Formula	Symmetry	System	Method	Result
Ga₂In₂AsP₂Sb	P2	(100) biaxial strain, ε = -1%	r2SCAN	longest distance from In to its first shell of neighbours 2.722 Å; strain normal to the (100) plane 0.970 %
Ga₂Al₃InN₆	Cm	(001) biaxial strain, ε = +1.5%	r2SCAN	longest distance from In to its first shell of neighbours 2.190 Å; strain normal to the (001) plane -0.829 %